First-principles data

strained cells' stresses (r2SCAN+rVV10) predicts that Tl₂BiSbTe₄ [No. 10] (temperature: 900, carriers: holes, doping: 19) has a longitudinal modulus, as AMSET was given it of 63 GPa.

strained cells' stresses (r2SCAN+rVV10) gives NaAlSn4Ge [P1] (temperature: 900, bands: hse06, carriers: holes, doping: 19) a longitudinal modulus, as AMSET was given it of 78 GPa.

strained cells' stresses (r2SCAN+rVV10) gives Sn₂As₃P [No. 55] a longitudinal modulus, as AMSET was given it of 47 GPa.